Computed values

Crystal & Space group & System & Functional & Remark & Result \\
\hline
Y$_8$Ge$_3$Te$_5$ & R$\bar{3}$m & - & r²SCAN+rVV10 & - & intensity reflection coefficient at 450 nm 31 %; intensity reflection coefficient at 550 nm 34 %; intensity reflection coefficient at 633 nm 38 %; intensity reflection coefficient at 650 nm 38 % \\
VPd$_2$Pt & P4/mmm & (100) biaxial strain, ε = -2.4% & r2SCAN & - & theoretical energy band gap 0.0 eV \\
Pt$_2$SbTe$_2$ & P6$_3$/mmc & - & r²SCAN+rVV10 & - & average Bader volume of Pt 21.1 Å3; average Bader volume of Sb 19.6 Å3; average Bader volume of Te 27.1 Å3 \\
AlP$_2$O$_6$F & C2/c & - & r2SCAN & - & electron effective mass at 4° from [10$\bar{1}$] 0.55 m₀; conduction-band effective mass normal to that direction 0.54 m₀ \\
LaCu3Pd4O12 & Im-3 & - & r²SCAN+U & - & average Bader volume of La 15.9 Å3; average Bader volume of Cu 9.9 Å3; average Bader volume of Pd 11.0 Å3; average Bader volume of O 10.4 Å3 \\
MnNiN$_2$ & I$\bar{4}$2d & Al substituting for Ni, 1 out of 8 & r2SCAN & - & substitutional energy -2.4 eV \\
YTa$_2$Co$_9$ & R$\bar{3}$m & - & r2SCAN & - & modulus of the Y atomic spin moment with SO coupling 0.21 μ_B; net spin moment with SOC 13.70 μB per formula unit \\
β-zinc pyrophosphate & C2/m & - & PET-OMat-S (machine-learned potential) & without LO-TO splitting & highest-frequency Γ mode without LO–TO splitting 1067 cm^-1 \\